At the r²SCANh level, HgMgSi2As4 (I-4) shows a cell volume V of 375.7 Å³, a number of atoms in the cell of 16 and a volume per atom of 23.48 Å³.
At the PBEsol level, Rb2CaThSe4 (P2/m) shows a unit-cell volume of 251.8 Å³, a number of formula units Z of 1 and a volume per atom of 31.47 Å³.
At the HSE06+D3 level, ZnCu2SiTe2Se2 (P1) shows a conventional cell volume (8 atoms) of 183.4 Å³.
According to PET-OMAD-S (machine-learned potential), RhV (Cmmm) has a cell volume V of 105.0 Å³ and a number of formula units Z of 4.
At the r2SCAN level, NiCo3Rh2 (C2/m) (remark: doubtful) shows a unit cell volume of 144.1 Å³ and a number of formula units Z of 2.
According to HISS, In3BSbPAs2 (Cm) has a unit cell volume (Z = 2) of 392.4 Å³.
At the r2SCAN level, Co3Cu (P-6m2) shows a unit cell volume (4 atoms) of 43.69 Å³.
According to PBEsol, zinc-blende GaN (F-43m) has a cell volume of 94.72 Å³, a number of formula units Z of 4 and a volume per atom of 11.84 Å³.
According to SevenNet-l3i5+D3(BJ) (machine-learned potential), ZnSnO2 (P4mm) has a unit cell volume (12 atoms) of 189.0 Å³.
At the Stillinger-Weber (force field) level, Hg3Zn3SeTe5 (Pmm2) shows a unit cell volume of 359.5 Å³, a number of atoms in the cell of 12 and a volume per atom of 29.96 Å³.
At the r2SCAN level, ScAgSn (P-62m) shows a unit-cell volume of 191.8 Å³ and a number of atoms in the cell of 9.
According to r2SCAN, half-Heusler BiPdY has a unit cell volume (Z = 4) of 298.9 Å³.
At the r2SCAN level, ZnCuRbS2 (Cmme) shows a unit cell volume of 463.8 Å³ and a number of atoms in the cell of 20.
According to AM05, CaZn2Ga2 (P4/nmm) has a unit-cell volume of 184.8 Å³ and a number of atoms in the cell of 10.
According to M06-SX, cubic perovskite CaRbBr3 has a volume of the conventional unit cell (5 atoms) of 184.2 Å³ and a volume per atom of 36.85 Å³.
According to r²SCAN+D3, CdCu2SrCl6 (P312) has a cell volume of 246.9 Å³, a number of formula units Z of 1 and a volume per atom of 24.69 Å³.
At the HSE06 level, HfTi2Sn (Pmmm) shows a unit cell volume (4 atoms) of 76.99 Å³ and a volume per atom of 19.25 Å³.
According to r²SCAN+rVV10, H6O2ICl (R3m) (remark: doubtful: it relaxed to a cell whose proportions differ from the given one's by over 8%) has a unit cell volume (hexagonal axes) of 397.7 Å³ and a number of formula units Z of 3.
According to HSE06, cubic Laves phase Pt2Pu has a unit cell volume (Z = 8) of 452.3 Å³.
At the rev-vdW-DF2 level, SnSe2 (R-3m) shows a volume of the conventional unit cell (hexagonal axes) of 242.6 Å³, a number of formula units Z of 3 and a volume per atom of 26.95 Å³.
At the LAK level, V4CN3 (Pmm2) shows a volume of the conventional unit cell (Z = 1) of 71.24 Å³ and a volume per atom of 8.905 Å³.
According to BEEF-vdW, Al2Rh (I4/mmm) has a unit cell volume (Z = 2) of 86.05 Å³.
At the HSE06 level, Zn3Pd3ZrMg5 (Imm2) shows a unit cell volume (Z = 2) of 413.0 Å³.
According to r2SCAN, Al4CuMn3 (P4/mmm) has a unit cell volume of 108.8 Å³, a number of atoms in the cell of 8 and a volume per atom of 13.60 Å³.
According to PET-OMat-S (machine-learned potential), Ni3IrSi4 (Pm) has a unit cell volume of 102.7 Å³ and a number of formula units Z of 1.
According to HSE06, Zn3Mg2S3Te2 (R3m) has a volume of the unit cell (hexagonal axes) of 739.4 Å³ and a number of atoms in the cell of 30.
At the r2SCAN level, RbZnScBr6 (P312) shows a volume of the unit cell (Z = 1) of 312.1 Å³.
According to r2SCAN, Ir12Ru3Co (P4/mmm) has a conventional cell volume of 222.4 Å³ and a number of formula units Z of 1.
At the r²SCAN+rVV10 level, GaPtBa2 (Amm2) shows a unit cell volume (Z = 2) of 254.1 Å³.
At the HSE06 level, ZnTi3C (Pm-3m) shows a unit cell volume of 70.77 Å³, a number of atoms in the cell of 5 and a volume per atom of 14.15 Å³.
At the r²SCAN+rVV10 level, Pt3Mo (I4/mmm) shows a cell volume of 120.1 Å³, a number of atoms in the cell of 8 and a volume per atom of 15.02 Å³.
At the r2SCAN level, Pt6FeMn2Mg3 (Cmmm) (remark: not the ground state) shows a conventional cell volume of 362.5 Å³ and a number of formula units Z of 2.